Computed values

| compound | space group | case | method | remark | result | experimental value |
|---|---|---|---|---|---|---|
| CdSbP | C2, no. 5 | C_P | HSE | - | (0/-) defect level above the top of the valence band 0.00 eV; (0/-) defect level below the bottom of the conduction band 0.71 eV | - |
| amorphous SiN1.333 | - | Rh_Si, site-averaged | HSE | this method failed its lab check in oxides; a learned potential made the glass | (+/0) defect level above the top of the valence band 0.66 eV; (+/0) defect level below the bottom of the conduction band 3.55 eV; (0/-) defect level above the top of the valence band 1.51 eV; (0/-) defect level below the bottom of the conduction band 2.70 eV; (-/2-) defect level above the top of the valence band 2.27 eV; (-/2-) defect level below the bottom of the conduction band 1.94 eV | - |
| amorphous Al2HfO5 | - | As_Hf, site-averaged | HSE | this method failed its lab check; a learned potential made the glass | (+/0) defect level above the top of the valence band 3.02 eV; (+/0) defect level below the bottom of the conduction band 2.71 eV; (0/-) defect level above the top of the valence band 2.14 eV; (0/-) defect level below the bottom of the conduction band 3.59 eV; (+/-) defect level above the top of the valence band 2.58 eV; (+/-) defect level below the bottom of the conduction band 3.15 eV | - |
| cadmium beryllium sulfide (Cd3BeS4) | I-42m, no. 121 | Li_Be | HSE | further charges may be stable | (+/-) defect level above the top of the valence band 0.43 eV; (+/-) defect level below the bottom of the conduction band 2.28 eV | - |
| MgMoO4·H2O | P-1, no. 2 | N_O, 2i site at (0.41, 0.03, 0.22) | HSE | - | (+/-) defect level above the top of the valence band 3.01 eV; (+/-) defect level below the bottom of the conduction band 2.69 eV | - |
| niobium palladium selenide (Nb2Pd3Se8) | Pbam, no. 55 | V_Se, 4h site at (0.07, 0.38, 0.5) | HSE | - | (+/0) defect level above the top of the valence band 0.31 eV; (+/0) defect level below the bottom of the conduction band 0.69 eV | - |
| scheelite-type YVO4 | I4_1/a, no. 88 | native vanadium interstitial | HSE | further charges may be stable | (5+/4+) defect level above the top of the valence band 0.48 eV; (5+/4+) defect level below the bottom of the conduction band 3.92 eV; (4+/3+) defect level above the top of the valence band 0.97 eV; (4+/3+) defect level below the bottom of the conduction band 3.43 eV; (3+/2+) defect level above the top of the valence band 1.96 eV; (3+/2+) defect level below the bottom of the conduction band 2.43 eV | - |
| orthorhombic perovskite PrInO3 | - | V_In | r²SCAN with HSE06 band edges | further charges may be stable; 4f levels left out | (+/2-) defect level above the top of the valence band 1.11 eV; (+/2-) defect level below the bottom of the conduction band 3.10 eV; (2-/3-) defect level above the top of the valence band 1.30 eV; (2-/3-) defect level below the bottom of the conduction band 2.90 eV | - |
| magnesium nitride (Mg3N2) | Ia-3, no. 206 | S_N, 8a site at (0, 0, 0) | r²SCAN with HSE06 band edges | further charges may be stable | (+/0) defect level above the top of the valence band 2.72 eV; (+/0) defect level below the bottom of the conduction band 0.03 eV | - |
| barium tantalum fluoride (BaTaF7) | Pa-3, no. 205 | V_F, Wyckoff 24d, x = 0.1, y = 0.13, z = 0.77 | r²SCAN with HSE06 band edges | - | (+/0) defect level above the top of the valence band 6.63 eV; (+/0) defect level below the bottom of the conduction band 1.43 eV | - |
| zinc blende InAs | F-43m, no. 216 | Ge_As | r²SCAN+rVV10 with HSE06 band edges | - | (0/-) defect level above the top of the valence band 0.12 eV; (0/-) defect level below the bottom of the conduction band 0.31 eV | InAs (F-43m): defect level above the valence band 0.014 eV (for Ge, acceptor), defect level above the valence band 14 meV (for Ge, acceptor, As site) |
| amorphous Ga2O3 | - | Pt_Ga, site-averaged | r²SCAN | the same calculation in HSE06 failed its lab check; a learned potential made the glass | (+/0) defect level above the top of the valence band 1.43 eV; (0/-) defect level above the top of the valence band 1.81 eV; (-/2-) defect level above the top of the valence band 3.29 eV; (2-/3-) defect level above the top of the valence band 2.93 eV; (+/-) defect level above the top of the valence band 1.62 eV; (-/3-) defect level above the top of the valence band 3.11 eV | - |
| rubidium actinium bismuth sulfide (Rb3Ac2BiS6) | C2/m, no. 12 | H_i | HSE | - | (+/-) defect level above the top of the valence band 2.24 eV; (+/-) defect level below the bottom of the conduction band 1.52 eV | - |
| amorphous In2O3 | - | Ag_In, site-averaged | r²SCAN | the same calculation in HSE06 failed its lab check; a learned potential made the glass | (0/-) defect level above the top of the valence band 0.96 eV; (-/2-) defect level above the top of the valence band 1.65 eV | - |
| emplectite BiCuS2 | - | V_Bi | r²SCAN+rVV10 with HSE06 band edges | further charges may be stable | (+/3-) defect level above the top of the valence band 0.49 eV; (+/3-) defect level below the bottom of the conduction band 0.80 eV | - |
| strontium zinc arsenide (SrZn2As2) | P-3m1, no. 164 | V_Sr | r²SCAN with HSE06 band edges | - | (0/-) defect level above the top of the valence band 0.01 eV; (0/-) defect level below the bottom of the conduction band 1.13 eV; (-/2-) defect level above the top of the valence band 0.06 eV; (-/2-) defect level below the bottom of the conduction band 1.08 eV | - |
| Cd3SeS2 | Fdd2, no. 43 | N_Se | r²SCAN+rVV10 with HSE06 band edges | further charges may be stable | (0/-) defect level above the top of the valence band 0.46 eV; (0/-) defect level below the bottom of the conduction band 1.43 eV | - |
| NdPS | Pnma, no. 62 | V_P | HSE | 4f levels left out | (+/0) defect level above the top of the valence band 0.28 eV; (+/0) defect level below the bottom of the conduction band 0.49 eV; (0/-) defect level above the top of the valence band 0.35 eV; (0/-) defect level below the bottom of the conduction band 0.42 eV | - |
| ordered Sc0.25Al0.75N | Cm, no. 8 | Sc_Al, 2a site at (0.75, 0, 0.42) | r²SCAN with HSE06 band edges | - | (0/-) defect level above the top of the valence band 4.95 eV | - |
| copper platinum sulfide (CuPt2S4) | P2/m, no. 10 | H_i | r²SCAN with HSE06 band edges | - | (+/0) defect level above the top of the valence band 0.89 eV; (+/0) defect level below the bottom of the conduction band 0.01 eV | - |
| ordered Hf0.75Zr0.25S2 | R-3m, no. 166 | Hf_i | HSE | further charges may be stable | (+/0) defect level above the top of the valence band 1.59 eV; (+/0) defect level below the bottom of the conduction band 0.11 eV | - |
| zirconium oxide (ZrO2) | P4_2/nmc, no. 137 | S_O | r²SCAN with HSE06 band edges | further charges may be stable | (2+/0) defect level above the top of the valence band 2.55 eV; (2+/0) defect level below the bottom of the conduction band 3.16 eV | - |
| SrZnAsF | P4/nmm | C on As's site | r²SCAN with HSE06 band edges | further charges may be stable | (0/-) defect level above the top of the valence band 0.40 eV; (0/-) defect level below the bottom of the conduction band 1.10 eV | - |
| SrCuAs | P63/mmc | Cu on Sr's site | r²SCAN with HSE06 band edges | - | (0/-) defect level above the top of the valence band 0.01 eV; (0/-) defect level below the bottom of the conduction band 0.53 eV | - |